First-principles data

rhombohedral Ga2Mo3Ti3 in #155 | r²SCAN | conventional cell volume (hexagonal axes): 371.3 Å³ | number of atoms in the cell: 24